Simulation summary

rhombohedral Co3B7O13Cl boracite by r2SCAN+U -> mean Bader basin volume (Co) 10.8 Å³, mean Bader basin volume (B) 1.2 Å³, mean Bader basin volume (O) 11.8 Å³, mean Bader basin volume (Cl) 27.0 Å³
MgSnZn3O5 (Imm2) by r²SCAN -> volume 13 Å³/atom
cubic HfO2(111)/Li2CeP2(0001) by r2SCAN+rVV10 -> work of separation 0.58 J/m², shortest distance across 1.89 Å, interface dipole 0.37 eV
BaYAu2Sb2 (P-3m1) by r2SCAN+rVV10 -> calculated band gap 0.0 eV
ZnIn2Cl8 (C2/m) by r2SCAN+rVV10 -> energy above hull 32 meV/atom, cohesive energy 3.01 eV/atom, density 3.53 g/cm³
DyVO4 (I41/amd) by r²SCAN -> lattice constant a 7.123 Å, lattice constant c 6.276 Å; vs experiment: a = 7.09, c = 6.27 Å (ZrSiO4 type)
Li3Mg2Ni2 (R-3m) by r²SCAN -> formation energy 0.0 eV/atom
Rb4ZnCdSiSn (Cm) by AM05 -> calculated band gap 0.4 eV